Simulation summary

Q: What does r2SCAN give for TbCu2Si2 (I4/mmm, tetragonal)?
A: The NN Si–Si separation is 2.35 Å, the first-neighbor distance r(Cu–Si) is 2.37 Å and the first-neighbor distance r(Tb–Si) is 3.04 Å.

Task: estimate the r2SCAN result for the (001) surface of Nb4CrN5 (I4/m) (4.3 Å film).
Answer: mean nearest-neighbour (NN) spacing 2.116 Å, film thickness (nucleus to nucleus) 2.610 Å and shortest interatomic contact 2.104 Å

Task: estimate the r2SCAN result for CaLaGa3S7 (P2_1, monoclinic) (remark: signs depend on the cell's orientation).
Answer: EO coefficient r61 -0.19 pm/V and EO coefficient r41 -0.04 pm/V

Q: What does r2SCAN+D4 give for Bi3SbTe4S2 (Pm) (remark: doubtful: it includes the strain energy of another functional's geometry)?
A: The formation energy from the elements is -0.3 eV per atom.

Task: estimate the r2SCAN+rVV10 and HSE06 result for CsGdS2 (P6_3/mmc, hexagonal).
Answer: optical dielectric constant 4.54, ionic dielectric constant 6.85, optical index n 2.13, optical anisotropy Δn 0.120, normal-incidence reflectance below the band gap 0.131 and electronic polarizability 15.1 Å³ per formula unit

Q: What does r2SCAN+rVV10 give for beta-anhydrous magnesium chloride (T/K = 600)?
A: The wavenumber below which modes carry 50% of the heat in a polycrystal with 100 nm grains is 95 1/cm and the wavenumber below which modes carry 90% of the heat in a polycrystal with 100 nm grains is 182 1/cm.

Q: What does r2SCAN give for Mg2HfZr3N6 (P6_3/mmc, hexagonal)?
A: The bulk elastic modulus is 211 GPa.

Q: What does r2SCAN with HSE06 band edges give for Li at an interstitial site (Li(i)) in Na2PtH6 (Fm-3m, cubic) (reservoirs: phases into which the host would decompose)?
A: The ΔHf (EF = E_VBM + Eg/2) is -0.92 eV.

Q: What does r2SCAN give for Ru2Al3 (I4/mmm, tetragonal) (-0.5% equibiaxial strain in (001))?
A: The mean density of states in a window of roughly ±0.2 eV centred on EF is 0.236 states/eV per atom, the strain energy Es is 0.884 meV atom⁻¹ and the average in-plane normal stress (+ tensile, − compressive) is -1.996 GPa.

Task: estimate the HSE06 result for the H–vacancy complex (H(i)–V(Ga)) in InGaZnO4 (indium gallium zinc oxide) (P2/m, monoclinic) (ordered alloy) (remark: v_Ga can rearrange into a lower defect).
Answer: complex binding energy (n-type limit, EF = Ec, positive = bound) 2.71 eV

Task: estimate the OFR2 result for Bi2Te3-type indium sesquitelluride (+0.75% [11-20] uniaxial strain).
Answer: mean density of states in a window of roughly ±0.2 eV centred on EF 0.261 states/eV per atom

Task: estimate the r2SCAN+rVV10 result for C18H17ClO2S (P-1, triclinic).
Answer: Cl quadrupolar coupling magnitude 68.3 MHz and highest pure quadrupole resonance frequency of chlorine 34.2 MHz

Task: estimate the r2SCAN+rVV10 with HSE06 band edges result for a Te monovacancy (V(Te)) in Cd2TeSe (P-4m2, tetragonal) (in the growth limit that most favours this defect) (remark: further charges may be stable).
Answer: formation energy at the VBM for charge state +2 0.06 eV, formation energy at the VBM for charge state +1 1.16 eV and formation energy at the VBM for charge state 0 1.53 eV

Task: estimate the TASK result for MnHgCl2 (C2/m, monoclinic) (+0.8% equibiaxial strain in (010)).
Answer: maximum local spin moment 4.604 μB

Task: estimate the r2SCAN result for BaIr4Ga6 (P-6m2).
Answer: gallium 4p occupation number per atom 2.0 and Ga 4p-band center vs. EF (occupied states) -3.89 eV

Q: What does MACE-MPA-0 (machine-learned potential) give for the (001) surface of SrSeO4 (Cmcm) (11.3 Å film)?
A: The surface energy γ is 0.4 J/m^2.

Q: What does r2SCAN+rVV10 give for LuAl7Si16O40(O2)4 (P1, triclinic)?
A: The cell volume per atom is 12 Å^3/atom.

Task: estimate the r2SCAN+rVV10 shifted to the HSE06 gap result for Y2SiCl2 (R-3m, rhombohedral).
Answer: long-wavelength refractive index 3.64, optical dielectric constant 13.2, Δn(λ → ∞) 1.402, birefringence at 589 nm 1.830 and optical absorption edge at 1 μm⁻¹ (direct transitions only) 0.86 eV

Q: What does r2SCAN give for Mn6Ga2C (P4/mmm, tetragonal)?
A: The first-neighbor distance r(Mn–C) is 1.96 Å, the NN Mn–Mn separation is 2.70 Å and the first-neighbor distance r(Mn–Ga) is 2.73 Å.

Q: What does HSE06 give for Lu2Cu2O5 (Pna2_1, orthorhombic)?
A: The optical dielectric constant is 4.06, the optical index n is 2.01, the optical anisotropy Δn is 0.105, the normal-incidence reflectance below the band gap is 0.113 and the electronic polarizability is 13.5 Å³ per formula unit.

Task: estimate the r2SCAN with HSE06 band edges result for an O monovacancy (V(O)) in AgAsTeO6 (P-31c, trigonal) (reservoirs: phases into which the host would decompose) (remark: further charges may be stable).
Answer: formation energy at the VBM for charge state 0 1.44 eV

Task: estimate the PBEsol+SOC result for Li2NbVSe4 (P-6m2, hexagonal).
Answer: calculated energy gap 0.3 eV

Task: estimate the r2SCAN result for F as an interstitial at the interface of Sc3Si5(11-20) on Si(001) (1.12×10¹⁴ per cm²) (remark: another sort of site lies lower; an idealized interface; this method failed its lab check).
Answer: ΦBn 0.16 eV and valence-band Schottky barrier 0.61 eV

Q: What does PET-OMat-S (machine-learned potential) give for Mg3ZnAl3Ge2 (P-62m, hexagonal)?
A: The cell volume per atom is 18 Å^3/atom.